Simulation summary

CsV2SbO8 (space group P2_1/c) / r2SCAN / elastic stiffness constant C11: 105 GPa / elastic stiffness constant C12: 22.9 GPa / elastic stiffness constant C13: 23.0 GPa / elastic stiffness constant C22: 32.4 GPa / elastic stiffness constant C23: 7.7 GPa / elastic stiffness constant C33: 39.8 GPa
vanadium(IV) oxide (VO2) (space group C2/m) / r2SCAN+U / elastic stiffness constant C11: 185 GPa / elastic stiffness constant C12: 82.9 GPa / elastic stiffness constant C13: 147 GPa / elastic stiffness constant C22: 347 GPa / elastic stiffness constant C23: 121 GPa / elastic stiffness constant C33: 333 GPa
C8H10BrNO (space group P-1) / r2SCAN+rVV10 / elastic stiffness constant C45: -2.1 GPa / elastic stiffness constant C46: 1.5 GPa / elastic stiffness constant C56: -0.7 GPa
CaRh3GaGe (space group P-6m2) / r2SCAN / elastic stiffness constant C11: 217 GPa / elastic stiffness constant C12: 74.2 GPa / elastic stiffness constant C13: 119 GPa / elastic stiffness constant C33: 285 GPa / elastic stiffness constant C44: 83.6 GPa
ScMoNi6 (space group Pmm2) / r2SCAN / elastic stiffness constant C44: 77.5 GPa / elastic stiffness constant C55: 72.4 GPa / elastic stiffness constant C66: 59.7 GPa
Sr3Zn2In4 (space group C2/m) / r2SCAN / elastic stiffness constant C44: 31.4 GPa / elastic stiffness constant C55: 19.1 GPa / elastic stiffness constant C66: 32.2 GPa / elastic stiffness constant C15: -3.4 GPa / elastic stiffness constant C25: -0.6 GPa / elastic stiffness constant C35: -10.1 GPa
lithium iron(III) diphosphate (LiFeP2O7) (space group P2_1) / r2SCAN+U / elastic stiffness constant C44: 55.9 GPa / elastic stiffness constant C55: 41.5 GPa / elastic stiffness constant C66: 60.1 GPa / elastic stiffness constant C15: -27.1 GPa / elastic stiffness constant C25: -22.3 GPa / elastic stiffness constant C35: -22.2 GPa
CrB-type YGe (space group Cmcm) / r2SCAN / elastic stiffness constant C11: 162 GPa / elastic stiffness constant C12: 36.9 GPa / elastic stiffness constant C13: 72.3 GPa / elastic stiffness constant C22: 193 GPa / elastic stiffness constant C23: 18.6 GPa / elastic stiffness constant C33: 157 GPa
Zr4NbNi4P4 (space group I4/m) / r2SCAN / elastic stiffness constant C11: 306 GPa / elastic stiffness constant C12: 116 GPa / elastic stiffness constant C13: 135 GPa / elastic stiffness constant C33: 300 GPa / elastic stiffness constant C44: 118 GPa / elastic stiffness constant C66: 101 GPa
MgRhPdCu (space group F-43m) / r2SCAN / elastic stiffness constant C11: 173 GPa / elastic stiffness constant C12: 139 GPa / elastic stiffness constant C44: 91.7 GPa
Sr2MgPt2Sn3 (space group Cm) / r2SCAN / elastic stiffness constant C44: 57.8 GPa / elastic stiffness constant C55: 31.4 GPa / elastic stiffness constant C66: 30.7 GPa / elastic stiffness constant C15: -2.6 GPa / elastic stiffness constant C25: 5.1 GPa / elastic stiffness constant C35: -0.8 GPa
RuP3O9 (space group C2/c) / r2SCAN / elastic stiffness constant C46: 15.1 GPa